Simulation summary

With r2SCAN meta-GGA, we obtain for Hf3NbBi2P2 (P3m1) a lowest optical phonon at the zone centre (negative if imaginary) of 70.73 cm⁻¹.
Calculations on C2 Mo1 Nb1 (P-6m2, hexagonal) with MACE-MPA-0 (machine-learned potential) yield a lowest optical phonon at the zone centre (negative if imaginary) of 158.1 cm⁻¹.
With SevenNet-0 (machine-learned potential), we obtain for Na2 O2 Zn1 (R-3m, rhombohedral) (on the lattice of Na2NiO2) a lowest optical phonon at the zone centre (negative if imaginary) of 78.19 cm⁻¹.
Calculations on Lu1 Nb1 O4 (C2/m, monoclinic) with r2SCAN meta-GGA yield a lowest optical phonon at the zone centre (negative if imaginary) of 36.53 cm⁻¹, a mean electronic relative permittivity of 4.055 and a long-wavelength refractive index (mean over directions) of 2.014.
Calculations on As1 In1 N2 Ti4 (P-6m2, hexagonal) with PET-OMat-S (machine-learned potential) yield a lowest optical phonon at the zone centre (negative if imaginary) of 78.26 cm⁻¹.
Calculations on H4 K1 Mg1 Rb1 (I4mm, tetragonal) (at 15 GPa) with DFT (PBEsol) yield a lowest optical phonon at the zone centre (negative if imaginary) of 117.6 cm⁻¹, a mean electronic relative permittivity of 3.695, a long-wavelength refractive index (mean over directions) of 1.922 and a birefringence (extraordinary less ordinary index) of -0.018.
Calculations on Cs1 Li2 Rb1 Te2 (P4mm, tetragonal) with r2SCAN meta-GGA yield a lowest optical phonon at the zone centre (negative if imaginary) of 52.12 cm⁻¹, a mean electronic relative permittivity of 4.164, a long-wavelength refractive index (mean over directions) of 2.041 and a birefringence (extraordinary less ordinary index) of -0.081.
Calculations on Nb1 Si2 Ti3 (Cmmm, orthorhombic) with DFT (PBEsol) yield a lowest optical phonon at the zone centre (negative if imaginary) of 164.9 cm⁻¹, an electron-phonon coupling constant λ of 0.474 and an electrons' mean free path at 300 K of 2.987 nm.
With r2SCAN meta-GGA, we obtain for YPdAs (P63mc) a lowest optical phonon at the zone centre (negative if imaginary) of 69.95 cm⁻¹.
With r²SCAN+D3(BJ), we obtain for Bi2 In2 Se5 (P-3m1, trigonal) (-3% biaxial strain in the (0001) plane) a lowest optical phonon at the zone centre (negative if imaginary) of 22.81 cm⁻¹.
Calculations on Au1 Cu1 Sn1 (I4/mmm, tetragonal) (+0.5% biaxial strain in the (001) plane) with PET-OMAD-S (machine-learned potential) yield a lowest optical phonon at the zone centre (negative if imaginary) of 29.72 cm⁻¹.
Calculations on Al1 Cu5 (F-43m, cubic) with MACE-MPA-0 (machine-learned potential) yield a lowest optical phonon at the zone centre (negative if imaginary) of -55.91 cm⁻¹.